DFT results

MoTe3 (space group P21/c) by r2SCAN+rVV10 → electron mass (along b) 0.71 m_e, electron mass (at 13° from the normal to the ab plane) 0.79 m_e, electron mass (at 13° from a) 2.5 m_e
tetragonal Hf$_2$MoGa (space group #123) by r2SCAN → interband ε2 (0.5 eV) 50, interband ε2 (0.75 eV) 37, interband ε2 (1 eV) 20, interband ε2 (1.25 eV) 18, interband ε2 (1.5 eV) 19, interband ε2 (2 eV) 17